Formula & Space group & System & Method & Remark & Result \\
\hline
HgRhO2 & R-3m & - & PBEsol & - & magnetic moment 0.00 μB/atom \\
CuSbS3 & R-3 & interstitial Sb & r2SCAN+rVV10 with HSE06 band edges & further charges may be stable & unpaired electrons (charge +3) 0.00; unpaired electrons (charge +2) 1; unpaired electrons (charge +1) 0.00 \\
cubic Os₂TiAl & Fm3̄m, cubic & - & r2SCAN & - & volume 14.1 Å³/atom \\
Ba2TaRuO6 & P4/mmm & neutral O vacancy (next to 1 Ru and 1 Ta), 30-atom cell & HSE06 & - & density of states within about 0.4 eV of the Fermi level 0.017 states/eV per atom; net spin moment of the cell 1 μB; largest spin moment on one atom 1.351 μB \\
tetragonal CoGaGe & P4/nmm, tetragonal & +2.4% biaxial strain in the (001) plane, other dimensions held & PBEsol & - & mean in-plane stress, positive in tension 6.134 GPa \\
LiGaO2 & Pnma & - & r2SCAN+U & - & formation energy -2.24 eV/atom \\
CsNaTe & P4/nmm & - & r2SCAN+rVV10 & - & energy above hull 0.0 meV/atom; cohesive energy 2.71 eV/atom; density 3.97 g/cm³; formation energy with spin-orbit coupling -1.237 eV/atom \\
orthorhombic CsCdPuS₃ & Cmcm, orthorhombic & - & r2SCAN+rVV10 & - & site moments (Pu) 4.77 μB \\
rhombohedral Y₂SH₄ & R3̄m, rhombohedral & - & HSE06 & doubtful: it includes the strain energy of another functional's geometry & formation energy -1.16 eV/atom \\
TlCr(SeO4)2 & P-3 & - & r2SCAN & - & electron mass (in the ab plane) 3.0 m_e; electron mass (along c) 5.1 m_e \\
orthorhombic AgZn₆Ga & Amm2, orthorhombic & - & r2SCAN & - & states at the Fermi level 0.27 per eV per atom \\
tetragonal AgGaSiS₄ & I4̄, tetragonal & - & r2SCAN shifted to the HSE06 gap & - & refractive index at long wavelengths 2.32; electronic permittivity 5.38; refractive index at 589 nm 2.42; birefringence at long wavelengths 0.050; birefringence at 589 nm 0.051; Abbe number 17 \\